Compound; Space group; Method; Incompressibility [GPa]
CaCl32Li24Mn3; I4/mmm, no. 139; r2SCAN+U; 30